DFT results

[rVV10] PtTiTe₃S (space group P3m1), keeping the PtPdTe₃S lattice: net magnetic moment = 0.06 μB per atom
[r²SCAN+U+rVV10] KLiMoCl6 (space group Cc): net magnetic moment = 0.22 μB per atom
[DFT-r2SCAN] Ti8Sb (space group I4/mmm): net magnetic moment = 0.00 μB per atom
[r²SCAN+rVV10] KLi₂Sb (space group Fm3̄m): net magnetic moment = 0.00 μB per atom
[DFT-r2SCAN] MnRhAs (space group P6̄2m): net magnetic moment = 0.00 μB per atom
[r²SCAN+rVV10] NiPtBi (space group P3̄m1): net magnetic moment = 0.12 μB per atom
[DFT-r2SCAN] Sc7Ru2Te2 (space group Imm2) (remark: the magnetic order is undecided): net magnetic moment = 0.00 μB per atom
[r²SCAN-L] Ba2Fe2O5 (space group P4/mmm) (remark: not the ground state): net magnetic moment = 0.94 μB per atom
[DFT-r2SCAN] FeV₂Te₄ (space group C2/m): net magnetic moment = 1.13 μB per atom
[rev-vdW-DF2] YRh₃Bi₂ (space group P6/mmm): net magnetic moment = 0.00 μB per atom
[r²SCAN+U+rVV10] Cs₃VCl₇ (space group P4/mbm): net magnetic moment = 0.09 μB per atom
[r²SCAN+rVV10] scheelite-type lanthanum arsenate: net magnetic moment = 0.00 μB per atom
[DFT-r2SCAN] HfCoIn (space group P6̄2m): net magnetic moment = 0.11 μB per atom
[WC] Heusler TaCo₂Ga, biaxial ε∥ = -3.6%, (001) plane: net magnetic moment = 0.34 μB per atom
[r²SCAN+rVV10] CsAg2SnCl8 (space group P-1): net magnetic moment = 0.00 μB per atom
[r²SCAN+rVV10] AmTe₂O₅Br (space group I4/mmm): net magnetic moment = 0.00 μB per atom